First-principles data

triclinic K2CaV2O7 (space group P-1), free holes; HSE06 + spin-orbit coupling (remark: The holes are so heavy that they may hop rather than move in bands, which the calculation assumes); Seebeck coefficient at 600 K (doping 1e+18 per cm³): 764 μV/K; Seebeck coefficient at 600 K (doping 1e+19 per cm³): 565 μV/K; Seebeck coefficient at 600 K (doping 1e+20 per cm³): 366 μV/K; Seebeck coefficient at 600 K (doping 1e+21 per cm³): 167 μV/K
Cu(110)/Ba2BiSbO6(10-14); r²SCAN+rVV10 (remark: this method failed a lab check: work of separation); work of separation: 1.38 J/m²
tetragonal Li2SrSiS4 (space group I-42m); r²SCAN; electrons per atom (filled shells, Si 3p): 2.2; electrons per atom (filled shells, S 3p): 5.0; band centre from the valence band top (filled shells, S 3p): -2.04 eV
orthorhombic Co5NiIr6 (space group Immm); r²SCAN; states at the Fermi level: 0.76 per eV per atom
monoclinic Ca2NiNb2O8 (space group C2/c); r²SCAN+U; mean Bader charge (Ca): 1.58 e; mean Bader charge (Ni): 1.40 e; mean Bader charge (Nb): 2.80 e; mean Bader charge (O): -1.27 e
monoclinic YAgW2O8 (space group P2/c), at 300 K; r²SCAN; cubic forces at classical thermal displacements percent of harmonic: 15; four phonon percent of heat carrying phonons scattering: 21; tunnelling percent of conductivity: 42
tetragonal VNO5 (space group P4/nmm); PBEsol+U+D3(BJ)-ATM; lowest optical phonon at the zone centre (negative if imaginary): -146.0 cm⁻¹; mean electronic relative permittivity: 5.286; long-wavelength refractive index (mean over directions): 2.299
monoclinic Nb2Se3 (space group P21/m); r²SCAN+rVV10; nearest neighbours (Nb–Se): 2.55 Å
tetragonal Ti3Pd5 (1 1 2) (space group P4/mmm); r²SCAN; surface energy: 1.86 J/m²
Ba2PtAs3 (space group Fmmm); r²SCAN+rVV10; plasma frequency: 2.77 eV; rms Fermi velocity: 4.21 ×10⁵ m/s; resistivity times mean free path: 30.4 ×10⁻¹⁶ Ω m²; lowest plasma frequency: 1.39 eV; highest plasma frequency: 3.82 eV; resistivity times mean free path along best axis: 18.5 ×10⁻¹⁶ Ω m²
trigonal TlCeVCl6 (space group P-31c); r²SCAN+U+rVV10 shifted to the HSE06 gap; refractive index at 589 nm (across c): 1.75; refractive index at 589 nm (along c): 1.72
BaIrBi3 (space group Pmn21); r²SCAN+rVV10; states at the Fermi level: 0.58 per eV per atom
CaAl2Ge2 (space group P-3m1); HSE06 + spin-orbit coupling; undoped Seebeck coefficient (300 K): -65 μV/K; undoped Seebeck coefficient (600 K): -74 μV/K; undoped Seebeck coefficient (900 K): -75 μV/K
tetragonal Nb7Mo (space group P4/mmm), neutral antisite molybdenum on the niobium sublattice (site 1 of 4), 32-atom cell; r²SCAN; density of states within about 0.4 eV of the Fermi level: 1.204 states/eV per atom
tetragonal Zr5Mn4Cu (space group P4/mmm); r²SCAN; formation energy: -0.04 eV per atom
triclinic RbSnS3 (space group P-1); r²SCAN+rVV10; electron density of states mass: 0.90 m_e; effective density of conduction states at 300 K: 2.1e+19 per cm³; distance to the next conduction band: 0.76 eV; hole mass: 2.3 m_e; hole density of states mass: 2.8 m_e; effective density of valence states at 300 K: 1.2e+20 per cm³